DFT results

HSE06 with spin–orbit coupling run on orthorhombic perovskite sodium magnesium hydride, conduction-band electrons finished: highest power factor over relaxation time (with a coefficient of at least 100 microvolt per K, 300 K) = 5.1 ×10¹⁰ W/(m K² s)
HSE06 with spin–orbit coupling run on BaBiBS4 in No. 12, mobile holes (h⁺) finished: highest power factor over relaxation time (300 K) = 6.1 ×10¹⁰ W/(m K² s), highest power factor over relaxation time (600 K) = 13 ×10¹⁰ W/(m K² s), highest power factor over relaxation time (900 K) = 18 ×10¹⁰ W/(m K² s)
r2SCAN with spin–orbit coupling run on Ba2ZnF6 in No. 64, conduction-band electrons finished: highest power factor over relaxation time (300 K) = 3.2 ×10¹⁰ W/(m K² s), highest power factor over relaxation time (600 K) = 8.8 ×10¹⁰ W/(m K² s), highest power factor over relaxation time (900 K) = 15 ×10¹⁰ W/(m K² s)
r2SCAN with spin–orbit coupling run on orthorhombic Pt3Si, mobile holes (h⁺) (remark: The undoped crystal's own electrons and holes change the coefficient by 10 μV/K or more up to 10²¹ per cm³ at 300 K, up to 10²¹ at 600 K and up to 10²¹ at 900 K, and the second set's often at heavier doping and lower temperature too. Those values hang on the overlap, and on giving electrons and holes the same relaxation time) finished: highest power factor over relaxation time (300 K) = 3.1 ×10¹⁰ W/(m K² s), highest power factor over relaxation time (600 K) = 5.5 ×10¹⁰ W/(m K² s), highest power factor over relaxation time (900 K) = 4.2 ×10¹⁰ W/(m K² s)
HSE06 with spin–orbit coupling run on ZnInGaTe2Se2 in P1, holes finished: highest power factor over relaxation time (with a coefficient of at least 100 microvolt per K, 300 K) = 6.0 ×10¹⁰ W/(m K² s)
HSE06 with spin–orbit coupling run on LaCOB (Ca4LaO(BO3)3) in No. 8, conduction-band electrons finished: highest power factor over relaxation time (300 K) = 6.1 ×10¹⁰ W/(m K² s), highest power factor over relaxation time (600 K) = 14 ×10¹⁰ W/(m K² s), highest power factor over relaxation time (900 K) = 21 ×10¹⁰ W/(m K² s)
r2SCAN with spin–orbit coupling run on lithium metaantimonate (LiSbO3) in No. 52, mobile holes (h⁺) finished: highest power factor over relaxation time (300 K) = 9.3 ×10¹⁰ W/(m K² s), highest power factor over relaxation time (600 K) = 20 ×10¹⁰ W/(m K² s), highest power factor over relaxation time (900 K) = 24 ×10¹⁰ W/(m K² s)
r2SCAN with spin–orbit coupling run on SrCa5S6 in No. 12, mobile holes (h⁺) finished: highest power factor over relaxation time (300 K) = 9.4 ×10¹⁰ W/(m K² s), highest power factor over relaxation time (600 K) = 30 ×10¹⁰ W/(m K² s), highest power factor over relaxation time (900 K) = 52 ×10¹⁰ W/(m K² s)
HSE06 with spin–orbit coupling run on BaPdO3 in No. 186, conduction-band electrons finished: highest power factor over relaxation time (300 K) = 19 ×10¹⁰ W/(m K² s), highest power factor over relaxation time (600 K) = 30 ×10¹⁰ W/(m K² s), highest power factor over relaxation time (900 K) = 34 ×10¹⁰ W/(m K² s)
r2SCAN with spin–orbit coupling run on K2C2O4·H2O in No. 15, conduction-band electrons (remark: The electrons are so heavy that they may hop rather than move in bands, which the calculation assumes) finished: highest power factor over relaxation time (300 K) = 9.8 ×10¹⁰ W/(m K² s), highest power factor over relaxation time (900 K) = 8.6 ×10¹⁰ W/(m K² s)
HSE06 with spin–orbit coupling run on ordered CdTe0.5S0.5 in No. 115, mobile holes (h⁺) finished: highest power factor over relaxation time (with a coefficient of at least 100 microvolt per K, 300 K) = 3.2 ×10¹⁰ W/(m K² s)
r2SCAN with spin–orbit coupling run on In2Te2Se in No. 9, mobile holes (h⁺) finished: highest power factor over relaxation time (300 K) = 5.9 ×10¹⁰ W/(m K² s), highest power factor over relaxation time (600 K) = 17 ×10¹⁰ W/(m K² s), highest power factor over relaxation time (900 K) = 26 ×10¹⁰ W/(m K² s)